Simulation summary

Crystal, Space group, Theory, Result
Ag₃Au, Fm3̄m, DFT-PBEsol, unit cell volume (Z = 4) 269.5 Å³; volume per atom 16.84 Å³
ordered Zn₀.₅Hg₀.₅S₀.₅Se₀.₅, P3m1, Stillinger-Weber (force field), unit-cell volume 96.04 Å³; number of atoms in the cell 4
Ge₂IrPd, Pmc2₁, PET-OMAD-S (machine-learned potential), unit cell volume 124.8 Å³; number of formula units Z 2
LaNi4Sb2, R-3m, DFT-HSE06, unit cell volume (hexagonal axes) 366.8 Å³; number of atoms in the cell 21; volume per atom 17.47 Å³
CuAu-ordered GaInSb₂, P4̄m2, DFT-PBE, unit-cell volume 132.8 Å³; number of formula units Z 1
Cu₈Ga, I4/mmm, DFT-r2SCAN, unit cell volume 211.5 Å³; number of formula units Z 2
B₂BeC₂, Pmmn, DFT-r2SCAN, volume of the unit cell (20 atoms) 155.6 Å³; volume per atom 7.780 Å³
ordered Ge₀.₂₅Si₀.₇₅, Cmcm, GFN1-xTB (tight binding), volume of the unit cell 361.3 Å³; number of atoms in the cell 16
B1 SeY, -, SCAN, cell volume (8 atoms) 190.2 Å³; volume per atom 23.77 Å³
Cu₇La₈O₂₄Y, Pm3̄m, r²SCANh, unit cell volume (Z = 1) 470.0 Å³
YZnSn, P63/mmc, DFT-r2SCAN, unit cell volume 278.2 Å³; number of atoms in the cell 12; volume per atom 23.18 Å³
CuGaRe₂, P4/mmm, PET-OMat-S (machine-learned potential), volume of the unit cell (Z = 1) 55.54 Å³
CeCl₆In₂Rb, R3, r²SCAN+U, unit cell volume (hexagonal axes) 1070 Å³; number of atoms in the cell 30
SiO2, P6222, DFT-r2SCAN, cell volume V 123.0 Å³; number of atoms in the cell 9
murdochite-type MnNi₆O₈, -, DFT-PBEsol, unit cell volume 550.8 Å³; number of atoms in the cell 60
GeHfO₆Si, P2, DFT-PBEsol, volume of the conventional unit cell 161.9 Å³; number of atoms in the cell 9; volume per atom 17.98 Å³
zincblende SeZn, -, MACE-MPA-0 (machine-learned potential), volume of the conventional unit cell (Z = 4) 189.9 Å³
As₅Bi₃, R3m, DFT-PBEsol, "unit cell volume (hexagonal axes, Z = 3) 627.2 Å³"
ordered Na₀.₇₅Li₀.₂₅N₃, C2/m, PET-MAD-S 1.6 (machine-learned potential), cell volume V 423.3 Å³; number of atoms in the cell 32; volume per atom 13.23 Å³
LaSb₂Sn, P4/nmm, DFT-r2SCAN, volume of the unit cell (Z = 2) 240.5 Å³; volume per atom 30.06 Å³
CaGe₂La₂Pt, P2₁/m, DFT-r2SCAN, unit-cell volume 634.1 Å³; number of formula units Z 4; volume per atom 26.42 Å³
MgCdHg2Te4, Pmm2, DFT-r2SCAN, unit-cell volume 280.0 Å³; number of formula units Z 1
CdMgO₄V, Cm, DFT-HSE06, unit cell volume 171.3 Å³; number of atoms in the cell 14
Be₃MgS₂Te₂, R3m, DFT-PBE, cell volume (hexagonal axes) 498.1 Å³; number of formula units Z 3